Crystal; Space group; Case; Method; Result
Sr2NH; R-3m; at 300 K; r2SCAN; "median speed (heat carriers along the best direction) 2.0 km/s; median lifetime (heat carriers along the best direction) 10 ps"
Sn3Se4; R-3m; T = 300 K; r2SCAN+rVV10; "median speed (heat carriers along the worst direction) 0.67 km/s; median lifetime (heat carriers along the worst direction) 16 ps"
MnGeTeO6; P312; T = 300 K; r2SCAN+U; "median speed (heat carriers along the best direction) 2.8 km/s; median lifetime (heat carriers along the best direction) 11 ps"
Nb2SrO4; Pbcm; T = 600 K; r2SCAN; "median speed (heat carriers along the worst direction) 2.9 km/s; median lifetime (heat carriers along the worst direction) 8.0 ps"
PtMnBaO6; P312; T = 600 K; r2SCAN; "median speed (heat carriers along the best direction) 1.9 km/s; median lifetime (heat carriers along the best direction) 3.9 ps"
Na2MgSiO4; Pna21; at 300 K; r2SCAN; median speed (heat carriers) 3.1 km/s
α-dysprosium(III) sulfide; -; T = 600 K; r2SCAN; "median speed (heat carriers along the best direction) 1.6 km/s; median lifetime (heat carriers along the best direction) 3.2 ps"
AlBiO3; Pmc21; T = 300 K; r2SCAN; "median speed (heat carriers along the best direction) 2.5 km/s; median lifetime (heat carriers along the best direction) 8.4 ps"
Pt2TlSe3; P-3m1; T = 600 K; r2SCAN; "median speed (heat carriers along the worst direction) 0.68 km/s; median lifetime (heat carriers along the worst direction) 16 ps"
Al2BaSe2S2; Cccm; T = 300 K; r2SCAN+rVV10; "median speed (heat carriers along the worst direction) 1.6 km/s; median lifetime (heat carriers along the worst direction) 17 ps"
Ba3B6O13H2; Pc; T = 300 K; r2SCAN; "median speed (heat carriers along the best direction) 2.8 km/s; median lifetime (heat carriers along the best direction) 1.4 ps"
La2Zn2SbAsO2; P4mm; at 300 K; r2SCAN; "median speed (heat carriers along the worst direction) 1.6 km/s; median lifetime (heat carriers along the worst direction) 31 ps"